Computed values

Crystal & Space group & System & Method & Remark & me* [m_e] \\
\hline
KScGe2O6 & C2/c & - & r2SCAN meta-GGA & - & 0.57 \\
KRhSe2 & R-3m & -2% uniaxial strain along [0001] & mBJ & - & 0.44 \\
orthorhombic K2S2SeTi & Cmcm & - & r2SCAN+rVV10 & - & 0.99 \\
HgZn4SeTe4 & Cm & - & r2SCAN meta-GGA & - & 0.09 \\
monoclinic KNaNpSe3 & P2_1/m & - & r2SCAN+rVV10 & - & 30.00 \\
monoclinic Br8KSbSr2 & P2/m & - & r2SCAN+rVV10 & - & 0.95 \\
trigonal Hf4SSe9Zr & P3m1 & - & rVV10 & - & 0.65 \\
K2CaSnTe4 & I-42m & - & r2SCAN+rVV10 & - & 0.44 \\
triclinic Ag2KS3Sb & P-1 & - & r2SCAN meta-GGA & - & 1.80 \\
SrB2S3O13 & Pnma & - & r2SCAN meta-GGA & - & 0.58 \\
orthorhombic strontium indium sulfide & Cccm & - & r2SCAN+rVV10 & - & 0.31 \\
orthorhombic GeO6Si2 & C222 & -0.8% isotropic strain within the (001) plane & r2SCAN meta-GGA & - & 0.54 \\
triclinic Ge3S6Se2Si & P1 & - & rVV10 & doubtful: it relaxed to a cell whose proportions differ from the given one's by over 8% & 0.76 \\
orthorhombic C5HF4N & Pnma & - & r2SCAN+rVV10 & - & 2.90 \\
orthorhombic AsCuSe2 & Pna2_1 & - & r2SCAN meta-GGA & - & 0.72 \\
Cs2KIF8 & I-4m2 & - & r2SCAN meta-GGA & - & 6.30 \\
trigonal Al5N6Sc & P31m & - & DFT-LDA & - & 0.94 \\
C14H15N3 & P-1 & - & r2SCAN+rVV10 & - & 8.20 \\
rhombohedral MgSeO3·6H2O & R3 & - & r2SCAN+rVV10 & - & 2.80 \\
trigonal Br6NaRb2Rh & P-3m1 & - & r2SCAN meta-GGA & - & 1.11 \\
orthorhombic Fe4O11Sr4 & Pnnm & - & r2SCAN+U & - & 1.00 \\
monoclinic As3BIn4Sb2 & Cm & - & HSE06 hybrid DFT & doubtful: the gap is so narrow that the bands may be inverted & 0.03 \\
hexagonal BaCaS2 & P6_3/mmc & - & r2SCAN+rVV10 & - & 0.58 \\
triclinic AlCu2InS2Se2 & P1 & - & optB88-vdW & - & 0.11 \\
trigonal Ba3Hf2O9Zr & P-3m1 & - & r2SCAN meta-GGA & - & 0.54 \\
triclinic CdNa2S3SeSn & P1 & - & r2SCAN+D3(BJ) & - & 0.31 \\
monoclinic MgNa6O16S4 & P2_1/c & - & r2SCAN meta-GGA & - & 0.54 \\
orthorhombic Al2S2Se2Sr & Cccm & - & r2SCAN meta-GGA & doubtful & 0.66 \\
tetragonal AsCa2Cs2Sb & P4mm & - & r2SCAN meta-GGA & - & 0.34 \\
orthorhombic FrSe3TbZn & Cmcm & - & r2SCAN+rVV10 & - & 0.49 \\
orthorhombic Ag2Br2HgSe & Cmc2_1 & - & r2SCAN+rVV10 & - & 0.29 \\
triclinic Na2O8PdSe2 & P-1 & - & r2SCAN meta-GGA & - & 7.40 \\